Formula  Space group  Case  Theory  Remark  Result
glassy Si₀.₄₉Te₀.₅₁  -  -  r2SCAN+rVV10  a learned potential made the glass; this method failed its lab check; its conductivities tend to be low  Allen–Feldman thermal conductivity κ_AF at T = 100 K 0.114 W/mK; Allen–Feldman thermal conductivity κ_AF at T = 150 K 0.124 W/mK; Allen–Feldman thermal conductivity κ_AF at T = 200 K 0.130 W/mK; Allen–Feldman thermal conductivity κ_AF at T = 250 K 0.133 W/mK; Allen–Feldman thermal conductivity κ_AF at T = 400 K 0.138 W/mK; Allen–Feldman thermal conductivity κ_AF at T = 500 K 0.139 W/mK
Ge  -  substitutional zirconium atom (Zr_Ge), optimal growth conditions for forming the defect  r2SCAN with HSE06 band edges  further charges may be stable  formation energy E_f of the defect with charge -1 for a Fermi level at the top of the valence band 4.29 eV; formation energy E_f of the defect with charge -2 for a Fermi level at the top of the valence band 5.20 eV; formation energy E_f of the defect with charge -3 for a Fermi level at the top of the valence band 6.23 eV; formation energy E_f of the defect with charge -4 for a Fermi level at the top of the valence band 7.48 eV
V₃Se₂  I4/mmm  same cell size and shape as Nb₃Se₂  PBEsol+DMFT  -  largest long-lived d-shell local moment in the paramagnetic state 0.691 μB; maximum equal-time d-shell moment 2.118 μB; ratio of the quasiparticle effective mass to the band mass 1.628
SnPO₃F  P2₁/c  fluorine on the oxygen site (F_O), 4e site at (0.24, 0.58, 0.98), most favorable growth conditions for the defect  r2SCAN+rVV10 with HSE06 band edges  -  formation energy E_f of the defect with charge +1 for a Fermi level at the top of the valence band -1.48 eV; formation energy E_f of the defect with charge -1 for a Fermi level at the top of the valence band 3.96 eV
Li₂PdRh₂O₆  C2/m  -  r2SCAN  -  hole mass 2° off the bc-plane normal 4.7 m_e; hole effective mass along the b axis 9.1 m_e; hole mass 2° off the c-axis 12 m_e
Ca2ScC3  Immm  -  PBEsol  -  lowest Γ-point phonon frequency excluding acoustic modes (imaginary reported as negative) 117.8 cm-1
KCl(110) [Fm3̄m] grown on Ga₂Te₅(101) [I4/m]  -  -  r2SCAN+rVV10  -  W_sep 0.28 J/m2; minimum distance across the interface d_min 2.28 angstrom; interface dipole -1.00 eV
MnCrVS₄  Cm  temp. 600 K  r2SCAN  -  lattice contribution to the thermal conductivity along a within one grain of size 100 nm 1.4 W/mK; lattice contribution to the thermal conductivity along b within one grain of size 100 nm 1.8 W/mK; lattice thermal conductivity along the c axis within a single 100 nm grain 1.4 W/mK
Ba₂InSn₆  P3̄m1  -  r2SCAN  -  bulk resistivity times mean free path along the axis where the product is largest 49.3 ×10⁻¹⁶ Ω m²
V₄N₃  R3̄m  same cell size and shape as Ti₄N₃  r2SCAN  -  average nearest-neighbor distance ⟨d_NN⟩ 2.049 angstrom; average first-shell bond length around the V site 2.088 angstrom
PdIn₅S₈  F4̄3m  -  r2SCAN  -  unscreened plasma frequency 1.33 eV; root-mean-square Fermi velocity 2.02 ×10⁵ m/s; ρ_0 × λ 63.6 ×10⁻¹⁶ Ω m²; charge-current spin polarization P_j -90 %
CdSiAsP  Cc  free holes  HSE06 with spin–orbit coupling  -  600 K Seebeck coefficient when doped to 1e+18 carriers per cubic centimeter 550 uV/K; 600 K Seebeck coefficient when doped to 1e+19 carriers per cubic centimeter 360 uV/K; 600 K Seebeck coefficient when doped to 1e+20 carriers per cubic centimeter 212 uV/K; 600 K Seebeck coefficient when doped to 1e+21 carriers per cubic centimeter 115 uV/K